We ran r²SCAN on Ga2La3Ge2 (C2/m) and found that its unscreened plasma energy of free electrons is 2.71 eV, its least unscreened plasma energy over polarisations is 2.44 eV, its lowest plasmon is 13.58 eV, its sunlight absorbed by an opaque piece is 51 %, its daylight through a 10 nm film is 25 % and its width of hyperbolic range is 0.00 eV.
When FeCeSi (P4/nmm) is calculated with r²SCAN, the unscreened plasma energy of free electrons is 2.06 eV, the lowest plasmon is 15.38 eV, the sunlight absorbed by an opaque piece is 47 %, the daylight through a 10 nm film is 31 % and the mean interband ε2 from 800 to 2500 nm is 37.
When SnInCa (P21/c) is calculated with r²SCAN, the unscreened plasma energy of free electrons is 1.77 eV, the least unscreened plasma energy over polarisations is 1.14 eV, the lowest plasmon is 11.99 eV, the sunlight absorbed by an opaque piece is 42 %, the daylight through a 10 nm film is 13 % and the width of hyperbolic range is 0.00 eV.
When Mg2Pd3Al5 (Cmc21) is calculated with r²SCAN, the unscreened plasma energy of free electrons is 4.44 eV, the least unscreened plasma energy over polarisations is 3.21 eV, the lowest plasmon is 15.69 eV, the plasmonic quality −ε1/ε2 at 633 nm is 0.52, the sunlight absorbed by an opaque piece is 31 % and the daylight through a 10 nm film is 22 %.